Simulation summary

Task: estimate the DFT (PBEsol) result for Rb3FeO4 (I4/mmm).
Answer: volume of the conventional unit cell (16 atoms) 309.7 Å³

Task: estimate the r2SCAN+SOC result for IrPb (P63/mmc).
Answer: volume of the conventional unit cell (4 atoms) 84.17 Å³

Task: estimate the r2SCAN meta-GGA result for Ba3SnS4 (R3m).
Answer: volume of the conventional unit cell (hexagonal axes) 769.9 Å³, number of formula units Z 3 and volume per atom 32.08 Å³

Q: What does DFT (PBE) give for zinc-blende boron phosphide (F-43m)?
A: The volume of the conventional unit cell (8 atoms) is 94.25 Å³.

Q: What does DFT (PBEsol) give for TiO2 (P63/mmc)?
A: The volume of the conventional unit cell (Z = 4) is 288.5 Å³ and the volume per atom is 24.04 Å³.

Q: What does r2SCAN+rVV10 give for Si(CN2)2 (silicon dicarbodiimide) (P-4)?
A: The volume of the conventional unit cell is 118.9 Å³ and the number of atoms in the cell is 7.

Q: What does DFT (PBE) give for K4AsI (I4/mmm)?
A: The volume of the conventional unit cell is 548.0 Å³, the number of formula units Z is 2 and the volume per atom is 45.66 Å³.

Task: estimate the r2SCAN meta-GGA result for GdRuPO (P4/nmm).
Answer: volume of the conventional unit cell (8 atoms) 127.5 Å³ and volume per atom 15.94 Å³